ZnTi6N4 (space group Cmcm) by r2SCAN → Vzz(Zn) 2.62 ×10²¹ V/m², Zn quadrupolar asymmetry parameter ηQ 0.00, Zn NQCC (absolute value) 7.74 MHz, Zn NQR frequency ν_NQR (highest line) 2.32 MHz
Sc₂SnPo₄ (space group C2/m, #12) by r2SCAN+rVV10 → Vzz(Sc) -0.30 ×10²¹ V/m², Sc quadrupolar asymmetry parameter ηQ 0.51, Sc NQCC (absolute value) 1.61 MHz, Sc NQR frequency ν_NQR (highest line) 0.335 MHz, Vzz(Sn) 1.17 ×10²¹ V/m², Sn quadrupolar asymmetry parameter ηQ 0.32
Fe5Si (space group C2/m) by r2SCAN → Vzz(Si) 1.66 ×10²¹ V/m², Si quadrupolar asymmetry parameter ηQ 0.40
SrPb (space group Cmcm, #63) by r2SCAN → Vzz(Sr) -1.84 ×10²¹ V/m², Sr quadrupolar asymmetry parameter ηQ 0.43, Sr NQCC (absolute value) 13.6 MHz, Sr NQR frequency ν_NQR (highest line) 2.23 MHz, Vzz(Pb) -47.6 ×10²¹ V/m², Pb quadrupolar asymmetry parameter ηQ 0.36
RbTlNiBr6 (space group P312) by r2SCAN+U+rVV10 → Vzz(Rb) -2.88 ×10²¹ V/m², Rb quadrupolar asymmetry parameter ηQ 0.00, Rb NQCC (absolute value) 9.28 MHz, Rb NQR frequency ν_NQR (highest line) 4.64 MHz, Vzz(Tl) 2.33 ×10²¹ V/m², Tl quadrupolar asymmetry parameter ηQ 0.00
K₆SBr₂Cl₂ (space group C2/m, #12) by r2SCAN+rVV10 → Vzz(S) 2.08 ×10²¹ V/m², S quadrupolar asymmetry parameter ηQ 0.46, S NQCC (absolute value) 3.49 MHz, S NQR frequency ν_NQR (highest line) 1.80 MHz, Vzz(Br) -1.19 ×10²¹ V/m², Br quadrupolar asymmetry parameter ηQ 0.79
In₆GaBi₂ (space group Amm2, #38) by r2SCAN+rVV10 → Vzz(Ga) 2.55 ×10²¹ V/m², Ga quadrupolar asymmetry parameter ηQ 0.38, Ga NQCC (absolute value) 10.5 MHz, Ga NQR frequency ν_NQR (highest line) 5.39 MHz, Vzz(Bi) 20.6 ×10²¹ V/m², Bi quadrupolar asymmetry parameter ηQ 0.22
Pd₃Au₃In (space group R3̄m, #166) by r2SCAN → Vzz(Pd) 6.08 ×10²¹ V/m², Pd quadrupolar asymmetry parameter ηQ 0.18, Pd NQCC (absolute value) 97.0 MHz, Pd NQR frequency ν_NQR (highest line) 28.9 MHz, Vzz(In) 18.1 ×10²¹ V/m², In quadrupolar asymmetry parameter ηQ 0.00
LuIrGe (space group Pnma, #62) by r2SCAN → Vzz(Lu) -9.65 ×10²¹ V/m², Lu quadrupolar asymmetry parameter ηQ 0.27, Lu NQCC (absolute value) 815 MHz, Lu NQR frequency ν_NQR (highest line) 173 MHz, Vzz(Ge) 4.74 ×10²¹ V/m², Ge quadrupolar asymmetry parameter ηQ 0.47
MgRhSn₃ (space group C2/m, #12) by r2SCAN → Vzz(Mg) 2.29 ×10²¹ V/m², Mg quadrupolar asymmetry parameter ηQ 0.66, Mg NQCC (absolute value) 11.0 MHz, Mg NQR frequency ν_NQR (highest line) 3.08 MHz, Vzz(Rh) 1.77 ×10²¹ V/m², Rh quadrupolar asymmetry parameter ηQ 0.89
NH4CsCl2 (space group I41/amd) by r2SCAN → Vzz(Cs) 5.72 ×10²¹ V/m², Cs quadrupolar asymmetry parameter ηQ 0.00, Cs NQCC (absolute value) 0.475 MHz, Cs NQR frequency ν_NQR (highest line) 0.102 MHz, Vzz(N) -0.36 ×10²¹ V/m², N quadrupolar asymmetry parameter ηQ 0.00
YNi₃Cu₉ (space group C2/m, #12) by r2SCAN → Vzz(Y) 1.77 ×10²¹ V/m², Y quadrupolar asymmetry parameter ηQ 0.51
Ti10PdSb5 (space group I422) by r2SCAN → Vzz(Pd) 4.74 ×10²¹ V/m², Pd quadrupolar asymmetry parameter ηQ 0.00, Pd NQCC (absolute value) 75.6 MHz, Pd NQR frequency ν_NQR (highest line) 22.7 MHz
Ag₂MnCr₂Se₆ (space group C2/m, #12) by r2SCAN → Vzz(Cr) 2.00 ×10²¹ V/m², Cr quadrupolar asymmetry parameter ηQ 0.32, Cr NQCC (absolute value) 7.27 MHz, Cr NQR frequency ν_NQR (highest line) 3.70 MHz
Tm₂NiAs₂ (space group P6₃/mmc, #194) by r2SCAN → Vzz(Ni) 3.33 ×10²¹ V/m², Ni quadrupolar asymmetry parameter ηQ 0.00, Ni NQCC (absolute value) 13.0 MHz, Ni NQR frequency ν_NQR (highest line) 6.52 MHz
Ta3Cu (space group Cmmm) by r2SCAN → Vzz(Cu) -4.25 ×10²¹ V/m², Cu quadrupolar asymmetry parameter ηQ 0.59, Cu NQCC (absolute value) 22.6 MHz, Cu NQR frequency ν_NQR (highest line) 11.9 MHz
Na2AgOsCl8 (space group P2/m) by r2SCAN+rVV10 → Vzz(Na) 0.76 ×10²¹ V/m², Na quadrupolar asymmetry parameter ηQ 0.13, Na NQCC (absolute value) 1.92 MHz, Na NQR frequency ν_NQR (highest line) 0.963 MHz, Ag quadrupolar asymmetry parameter ηQ 0.19
AgCrSnSe₄ (space group Imma, #74) by r2SCAN → Vzz(Ag) -2.79 ×10²¹ V/m², Ag quadrupolar asymmetry parameter ηQ 0.76, Vzz(Cr) -0.53 ×10²¹ V/m², Cr quadrupolar asymmetry parameter ηQ 0.58, Cr NQCC (absolute value) 1.91 MHz, Cr NQR frequency ν_NQR (highest line) 1.01 MHz
TlBiPo₂ (space group R3̄m, #166) by r2SCAN+rVV10 → Vzz(Tl) -3.22 ×10²¹ V/m², Tl quadrupolar asymmetry parameter ηQ 0.00, Vzz(Bi) -2.83 ×10²¹ V/m², Bi quadrupolar asymmetry parameter ηQ 0.00, Bi NQCC (absolute value) 28.9 MHz, Bi NQR frequency ν_NQR (highest line) 4.82 MHz
Ni₄CuGe (space group C2/m, #12) by r2SCAN → Vzz(Cu) 3.69 ×10²¹ V/m², Cu quadrupolar asymmetry parameter ηQ 0.66, Cu NQCC (absolute value) 19.6 MHz, Cu NQR frequency ν_NQR (highest line) 10.5 MHz, Vzz(Ge) 3.51 ×10²¹ V/m², Ge quadrupolar asymmetry parameter ηQ 0.08
C₄H₈Cl₂NpO₃ (space group C2/c, #15) by r2SCAN+rVV10 → Vzz(Cl) -7.24 ×10²¹ V/m², Cl quadrupolar asymmetry parameter ηQ 0.58, Cl NQCC (absolute value) 14.3 MHz, Cl NQR frequency ν_NQR (highest line) 7.54 MHz
LaPtGa₄ (space group Cmcm, #63) by r2SCAN → Vzz(La) 6.89 ×10²¹ V/m², La quadrupolar asymmetry parameter ηQ 0.14, La NQCC (absolute value) 34.3 MHz, La NQR frequency ν_NQR (highest line) 7.34 MHz
Al₂AmBr₈ (space group P2/c, #13) by r2SCAN+rVV10 → Vzz(Al) -0.49 ×10²¹ V/m², Al quadrupolar asymmetry parameter ηQ 0.15, Al NQCC (absolute value) 1.74 MHz, Al NQR frequency ν_NQR (highest line) 0.518 MHz
NiAsO₂ (space group R3̄m, #166) by r2SCAN+U → Vzz(Ni) 0.61 ×10²¹ V/m², Ni quadrupolar asymmetry parameter ηQ 0.00, Ni NQCC (absolute value) 2.37 MHz, Ni NQR frequency ν_NQR (highest line) 1.19 MHz, Vzz(As) 0.38 ×10²¹ V/m², As quadrupolar asymmetry parameter ηQ 0.00
Co2Cu (space group P-3m1) by r2SCAN → Vzz(Co) 1.80 ×10²¹ V/m², Co quadrupolar asymmetry parameter ηQ 0.00, Co NQCC (absolute value) 18.3 MHz, Co NQR frequency ν_NQR (highest line) 3.93 MHz, Vzz(Cu) -0.46 ×10²¹ V/m², Cu quadrupolar asymmetry parameter ηQ 0.00
Sc₅PS₅ (space group C2/m, #12) by r2SCAN → Vzz(P) -0.64 ×10²¹ V/m², P quadrupolar asymmetry parameter ηQ 0.92
Hg₃AsS₄Cl (space group P6₃mc, #186) by r2SCAN → Vzz(As) -17.1 ×10²¹ V/m², As quadrupolar asymmetry parameter ηQ 0.00, As NQCC (absolute value) 129 MHz, As NQR frequency ν_NQR (highest line) 64.4 MHz, Vzz(Cl) 0.71 ×10²¹ V/m², Cl quadrupolar asymmetry parameter ηQ 0.00
SrBi(BF₄)F₆ (space group P2₁/c, #14) by r2SCAN → Vzz(Sr) -3.65 ×10²¹ V/m², Sr quadrupolar asymmetry parameter ηQ 0.18, Sr NQCC (absolute value) 26.9 MHz, Sr NQR frequency ν_NQR (highest line) 4.47 MHz, Vzz(Bi) -10.7 ×10²¹ V/m², Bi quadrupolar asymmetry parameter ηQ 0.19
V₁₂Rh₃Si (space group Pmmm, #47) by r2SCAN → Vzz(Si) -0.58 ×10²¹ V/m², Si quadrupolar asymmetry parameter ηQ 0.69
RbKNbCl₆ (space group P3̄1c, #163) by r2SCAN+rVV10 → Vzz(Rb) 2.11 ×10²¹ V/m², Rb quadrupolar asymmetry parameter ηQ 0.38, Rb NQCC (absolute value) 6.81 MHz, Rb NQR frequency ν_NQR (highest line) 3.48 MHz, Vzz(K) 1.09 ×10²¹ V/m², K quadrupolar asymmetry parameter ηQ 0.07
CrIrPd₂ (space group P4/mmm, #123) by r2SCAN → Vzz(Cr) 1.07 ×10²¹ V/m², Cr quadrupolar asymmetry parameter ηQ 0.00, Cr NQCC (absolute value) 3.88 MHz, Cr NQR frequency ν_NQR (highest line) 1.94 MHz, Vzz(Pd) -3.34 ×10²¹ V/m²
Ba₂CaCuNi₂F₁₄ (space group C2/c, #15) by r2SCAN+U → Vzz(Ni) -10.7 ×10²¹ V/m², Ni quadrupolar asymmetry parameter ηQ 0.39, Ni NQCC (absolute value) 42.1 MHz, Ni NQR frequency ν_NQR (highest line) 21.6 MHz